Simulation summary

[hybrid DFT (HSE06)] MgSrPF (P4/nmm): computed band gap = 2.47 eV
[DFT (PBEsol)] Au2LaGe2 (P4/nmm), neutral germanium vacancy defect (5-fold site), 30 atoms per supercell, pure elements as reference (remark: doubtful): formation energy = 1.85 eV
[DFT (PBEsol)] Be3Cd5S7Te (Cm), -1% strain applied along the [010] axis: hole mass (harmonic mean over directions) = 0.506 m_e, energy relative to the unstrained cell = 0.523 meV/atom, uniaxial stress, positive in tension = -0.684 GPa
[r2SCAN+U] CoZnSr3O6 (R-3c): density = 5.66 g/cm³, energy above competing phases = -20 meV/atom
[RPA, on RPBE's structures] Ba3Al2Si2 (Immm), (001) surface: adsorption energy of CO in the RPA = -0.28 eV
[hybrid DFT (HSE06)] RhFeScSi2 (I-4m2): computed band gap = 0.00 eV
[DFT (r2SCAN)] SnScBa2O6 (Fm-3m): reflectance (450 nm) = 9 %, reflectance (550 nm) = 6 %, reflectance (633 nm) = 3 %, reflectance (650 nm) = 3 %
[hybrid DFT (HSE06)] amorphous HfAl2O5, interstitial C, mean over sites (remark: this method failed its lab check; a learned potential made the glass): transition level above valence band (+4/+3) = 3.28 eV, transition level below conduction band (+4/+3) = 2.45 eV, transition level above valence band (+3/+2) = 1.67 eV, transition level below conduction band (+3/+2) = 4.06 eV, transition level above valence band (+2/+1) = 3.73 eV, transition level below conduction band (+2/+1) = 2.00 eV
[r2SCAN with HSE06 band edges] Al2La4O9 (P21/c), interstitial lanthanum: transition level above valence band (+3/+2) = 4.16 eV, transition level below conduction band (+3/+2) = 1.55 eV, transition level above valence band (+2/+1) = 4.64 eV, transition level below conduction band (+2/+1) = 1.08 eV, transition level above valence band (+1/0) = 5.08 eV, transition level below conduction band (+1/0) = 0.63 eV
[DFT (r2SCAN)] Ga3CoSc8 (P63mc): nearest neighbours (Sc–Co) = 2.49 Å, nearest neighbours (Sc–Ga) = 2.75 Å
[DFT (r2SCAN)] lithium sodalite (Al3Li4Si3O12Cl): electrons per atom (filled shells, Al 3p) = 0.7, band centre from the valence band top (filled shells, Al 3p) = -3.23 eV, electrons per atom (filled shells, Si 3p) = 0.9, band centre from the valence band top (filled shells, Si 3p) = -3.74 eV, electrons per atom (filled shells, O 2p) = 5.2, band centre from the valence band top (filled shells, O 2p) = -2.13 eV
[DFT (r2SCAN)] SrSi (strontium monosilicide) (Cmcm): reflectance (450 nm) = 41 %, reflectance (550 nm) = 36 %, reflectance (633 nm) = 34 %, reflectance (650 nm) = 34 %
[hybrid DFT (HSE06)] VTiO4 (C2221): formation energy = -2.88 eV/atom
[DD-r2SCANH] geikielite (MgTiO3) (R-3): computed band gap = 6.18 eV; vs experiment: band gap = 3.7 eV (298 K)
[r2SCAN + spin-orbit coupling] ZrInCuS3 (Cmcm) (remark: The undoped crystal's own electrons and holes change the coefficient by 10 μV/K or more up to 10¹⁸ per cm³ at 600 K and up to 10¹⁹ at 900 K, and the second set's often at heavier doping and lower temperature too. Those values hang on the gap, and on giving electrons and holes the same relaxation time. r2SCAN usually makes a gap too narrow. HSE06 gives these bands a gap of 1.14 eV): undoped Seebeck coefficient (600 K) = 78 μV/K, undoped Seebeck coefficient (900 K) = 23 μV/K
[DFT (r2SCAN)] In3BiSr2O8 (R3m): field gradient Vzz (Bi) = -9.57 ×10²¹ V/m², field gradient's asymmetry (Bi) = 0.00, quadrupole coupling size (Bi) = 97.6 MHz, highest NQR line (Bi) = 16.3 MHz, field gradient Vzz (In) = -6.71 ×10²¹ V/m², field gradient's asymmetry (In) = 0.72
[HISS] ordered Cs0.5Rb0.5ScO2 (P-6m2): computed smallest direct gap = 5.385 eV
[r2SCAN+rVV10] Im-3m Ta(110) on Fd-3m Si(110) (remark: this method failed a lab check: work of separation): work of separation = 4.02 J/m²
[r2SCAN+rVV10] Ca2LaZn2Si2 (R-3m): interband ε2 (3 eV) = 8.9, interband ε2 (5 eV) = 7.7
[hybrid DFT (HSE06)] AlIn2Sc4N7 (C2/m), neutral scandium on the indium site, supercell of 42 atoms: computed widest gap near the Fermi level = 2.026 eV, computed gap between filled and empty levels = 2.026 eV
[DFT (r2SCAN)] ordered Mg0.25Zn0.75S (I-42m), for T = 300 K: frequency below which heat is carried in 100 nm grains (50%) = 63 cm-1, frequency below which heat is carried in 100 nm grains (90%) = 130 cm-1
[DFT (r2SCAN)] Ti8CdB14Sb (Pmn21): net magnetic moment = 0.00 μB/atom
[r2SCAN+rVV10] Tl2ReI2Br4 (C2/m): Neel temperature = 24 K, mean field temperature = 45 K, Curie Weiss temperature = -92 K, magnon bandwidth = 12 meV, fastest magnon speed = 9.1 km/s, slowest magnon speed = 1.2 km/s
[HSE06 + spin-orbit coupling] LaLiGe2 (Pnma): undoped conductivity over relaxation time (c, 300 K) = 49 ×10¹⁸ per Ω m s, undoped conductivity over relaxation time (c, 600 K) = 50 ×10¹⁸ per Ω m s, undoped conductivity over relaxation time (c, 900 K) = 51 ×10¹⁸ per Ω m s
[DFT (r2SCAN)] Cu6CaSi2 (P4/mmm): shear modulus = 55 GPa, Young's modulus = 142 GPa
[DFT (r2SCAN)] Al3PdCa2 (P63/mmc): interband ε2 (0.5 eV) = 33, interband ε2 (0.75 eV) = 46, interband ε2 (1 eV) = 31, interband ε2 (1.25 eV) = 29, interband ε2 (1.5 eV) = 27, interband ε2 (2 eV) = 17
[DFT (r2SCAN)] Gd4CaO7 (P-1): effective density of valence states at 300 K = 2.6e+20 per cm³, distance to the next valence band of its spin = 0.01 eV, distance to the valence top of the other spin = 0.06 eV
[SCAN] HgP2 (I4122): density of states within about 0.2 eV of the Fermi level = 0.077 states/eV per atom
[DFT (r2SCAN)] Ti3Si (P42/n), neutral Ti vacancy, site 8g at 0.03 0.57 0.25, Ti-rich: formation energy = 2.93 eV
[r2SCAN+rVV10] GaPd4 (Cmmm): density of states within about 0.2 eV of the Fermi level = 0.481 states/eV per atom
[r2SCAN+U] Pb3FeF9·H2O (P-1): electrons per atom (filled shells, O 2p) = 5.0, band centre from the valence band top (filled shells, O 2p) = -3.74 eV, electrons per atom (filled shells, H 1s) = 0.3, band centre from the valence band top (filled shells, H 1s) = -6.74 eV, electrons per atom (filled shells, F 2p) = 5.6, band centre from the valence band top (filled shells, F 2p) = -2.86 eV
[RPA+ on r2SCAN's orbitals] 3C-silicon carbide, molybdenum hopping between interstitial positions, neutral (remark: this method missed its lab check): migration barrier (in all three dimensions) = 2.64 eV